DFT results

Q: What does r2SCAN give for ScPd2AgAl2 (space group P-3m1)?
A: The σ_abs/V for a small spherical nanoparticle in water at λ = 400–700 nm is 25 μm²/μm³ and the σ_abs/V for a small spherical nanoparticle in water at λ = 700–1350 nm is 4.9 μm²/μm³.

Task: estimate the r2SCAN result for Fe3Co4Ir (space group P4/mmm).
Answer: plasma energy ħω_p 5.87 eV, Fermi-surface rms average of vF 4.76 ×10⁵ m/s, λ × ρ0 8.87 ×10⁻¹⁶ Ω m², lowest plasma frequency ωp 5.80 eV, maximum plasma frequency 6.01 eV and ρ × λ (best axis) 8.59 ×10⁻¹⁶ Ω m²

Q: What does r2SCAN give for Sr3Sc2Au2O5Se2 (space group I4/mmm)?
A: The mean atomic volume is 17.0 Å^3/atom.

Q: What does BEEF-vdW give for LiO2Cl (space group Cmcm) (at 2 GPa)?
A: The minimum optical phonon frequency ω_min at the Γ point (imaginary modes negative) is 53.65 1/cm.

Q: What does PET-OMat-S (machine-learned potential) give for ZrMoN2 (space group P312)?
A: The minimum optical phonon frequency ω_min at the Γ point (imaginary modes negative) is 77.30 1/cm.

Task: estimate the r2SCAN result for LiAc2IrO6 (space group P2_1/c).
Answer: n(Ac 6d) per atom summed over filled states 1.0, mean energy of the filled actinium 6d states measured from the Fermi level -4.10 eV, n(Ac 5f) per atom summed over filled states 0.4, mean energy of the filled actinium 5f states measured from the Fermi level -3.73 eV, n(Ir 5d) per atom summed over filled states 6.3 and mean energy of the filled iridium 5d states measured from the Fermi level -4.75 eV

Task: estimate the r2SCAN+rVV10 result for C6H8Te4 (space group P1) (at 4 GPa).
Answer: theoretical energy band gap 0.56 eV

Task: estimate the r2SCAN result for YNi5Si2 (space group Immm).
Answer: yttrium electric field gradient (Vzz) -4.53 ×10²¹ V/m², yttrium electric field gradient (EFG) asymmetry parameter 0.28, silicon electric field gradient (Vzz) 1.99 ×10²¹ V/m² and silicon electric field gradient (EFG) asymmetry parameter 0.23